formula, symmetry, theory, E_em(Mn²⁺) from r²SCAN+U [eV]
Ti3ZrCa4Si4O20, P-1, "r²SCAN+U, scaled to measurement", 1.89